Calculated properties

HSE06 with spin–orbit coupling gives electrons in La2CrO6 (C2/c) (remark: The electrons are so heavy that they may hop rather than move in bands, which the calculation assumes) a thermopower at 300 K for a doping level of 1e+18 cm⁻³ of -731 μV K⁻¹, a thermopower at 300 K for a doping level of 1e+19 cm⁻³ of -533 μV K⁻¹, a thermopower at 300 K for a doping level of 1e+20 cm⁻³ of -337 μV K⁻¹ and a thermopower at 300 K for a doping level of 1e+21 cm⁻³ of -163 μV K⁻¹.

DFT (r2SCAN) predicts that Al5As2Sb3 (R-3m) (-2% [0001] uniaxial strain) has a mean atomic volume of 21.2 A^3/atom.

DFT (r2SCAN) gives Ca4S3Se (P4/mmm) (at p = 0.5 GPa) a lowest optical-branch frequency at the BZ center (negative for an imaginary mode) of 76.94 cm^-1, a ⟨ε∞⟩ of 4.729, a long-wavelength refractive index n∞ averaged over polarisation directions of 2.175 and a linear birefringence (e-ray index minus o-ray index) of -0.003.

DFT (r2SCAN) predicts that Ti_Bi in BiInO3 (R3c) (1 out of 8) has a total magnetic moment per cell of 1 Bohr magnetons and a largest atomic spin magnetic moment of 0.758 Bohr magnetons.